We ran r²SCAN on CaGe2PtZn (space group I-4m2) and found that its interband ε2 (0.5 eV) is 31, its interband ε2 (0.75 eV) is 32, its interband ε2 (1 eV) is 27, its interband ε2 (1.25 eV) is 20, its interband ε2 (1.5 eV) is 10 and its interband ε2 (2 eV) is 14.
We ran r²SCAN on Ti2PdSn (space group I4/mmm) and found that its interband ε2 (0.5 eV) is 35, its interband ε2 (0.75 eV) is 24, its interband ε2 (1 eV) is 22, its interband ε2 (1.25 eV) is 24, its interband ε2 (1.5 eV) is 21 and its interband ε2 (2 eV) is 17.